Calculated properties

Task: estimate the PBEsol+DMFT at 600 K with a fixed double counting result for FeThSi (P4/nmm) (double counting: fixed, bands: pbesol, kelvin: 600).
Answer: relative DMFT spectral weight of the magnetic ions at the poorer gap edge (taken as 0 for no gap or a gap set by a wide band) 0.00 % and electronic heat capacity coefficient by DMFT 8.7 mJ/(mol K²)

Q: What does DFT (r2SCAN) give for Al$_3$Rh$_2$La$_2$ (C2/m)?
A: The energy above the convex hull is 25 meV atom⁻¹, the cohesive energy E$_c$ is 5.04 eV per atom, the Fermi-level density of states is 0.59 per eV per atom, the Sommerfeld parameter γ from the bare DOS at E$_F$ is 9.73 mJ/(mol K²) and the ρ is 6.41 g/cm³.

Q: What does PBEsol+DMFT give for GeMo2C2Sn (I-4m2)?
A: The Sommerfeld coefficient is 11.142 mJ/(mol K²).

Task: estimate the DFT (r2SCAN) result for La3Ni2Sn4 (C2/m).
Answer: energy above the convex hull 32 meV atom⁻¹, cohesive energy E$_c$ 4.50 eV per atom, Fermi-level density of states 0.55 per eV per atom, Sommerfeld parameter γ from the bare DOS at E$_F$ 11.70 mJ/(mol K²), ρ 7.07 g/cm³ and ΔE$_f$ with SOC -0.711 eV per atom

Task: estimate the PBEsol+DMFT result for AlCr$_2$ (I4/mcm).
Answer: Sommerfeld coefficient 12.624 mJ/(mol K²)

Q: What does DFT (r2SCAN) give for B2 GaNi?
A: The vibrational contribution to the entropy at 50 K is 6.6 J/(mol K), the vibrational contribution to the entropy at 100 K is 23.0 J/(mol K), the vibrational contribution to the entropy at 200 K is 50.4 J/(mol K), the vibrational contribution to the entropy at 298 K is 68.8 J/(mol K), the vibrational contribution to the entropy at 600 K is 102.6 J/(mol K) and the vibrational contribution to the entropy at 1000 K is 128.0 J/(mol K).

Q: What does DFT (r2SCAN) give for Zn$_4$Au$_3$Cu$_2$ (C2/m)?
A: The energy above the convex hull is 19 meV atom⁻¹, the cohesive energy E$_c$ is 2.83 eV per atom, the Fermi-level density of states is 0.28 per eV per atom, the Sommerfeld parameter γ from the bare DOS at E$_F$ is 5.85 mJ/(mol K²), the ρ is 12.44 g/cm³ and the ΔE$_f$ with SOC is -0.178 eV per atom.

Q: What does DFT (r2SCAN) give for Ca3TeO6 (P21/c)?
A: The volume V at T = 300 K is 13.14 Å³/atom, the crystal density (300 K) is 4.35 g/cm³, the static bulk modulus is 125 GPa, the 0 K bulk modulus is 122 GPa, the 300 K bulk modulus is 119 GPa and the heat capacity C$_p$ at 300 K is 196 J/(mol K).

Task: estimate the PBEsol+DMFT result for InFeY (C2/m).
Answer: Sommerfeld coefficient 15.282 mJ/(mol K²)

Task: estimate the DFT (r2SCAN) result for W$_2$Ta$_4$Ti$_5$ (P$\bar{1}$).
Answer: energy above the convex hull 80 meV atom⁻¹, cohesive energy E$_c$ 6.43 eV per atom, Fermi-level density of states 1.22 per eV per atom, Sommerfeld parameter γ from the bare DOS at E$_F$ 31.8 mJ/(mol K²), ρ 11.68 g/cm³ and ΔE$_f$ with SOC 0.038 eV per atom

Q: What does DFT (r2SCAN) give for AlAuTi$_4$N$_2$ (P$\bar{6}$m2)?
A: The energy above the convex hull is 23 meV atom⁻¹, the cohesive energy E$_c$ is 5.67 eV per atom, the Fermi-level density of states is 0.49 per eV per atom, the Sommerfeld parameter γ from the bare DOS at E$_F$ is 9.36 mJ/(mol K²), the ρ is 6.98 g/cm³ and the ΔE$_f$ with SOC is -1.265 eV per atom.

Q: What does DFT (r2SCAN) give for InSr$_4$Ge (C2/c)?
A: The energy above the convex hull is 63 meV atom⁻¹, the cohesive energy E$_c$ is 2.72 eV per atom, the Fermi-level density of states is 0.31 per eV per atom, the Sommerfeld parameter γ from the bare DOS at E$_F$ is 4.38 mJ/(mol K²) and the ρ is 3.82 g/cm³.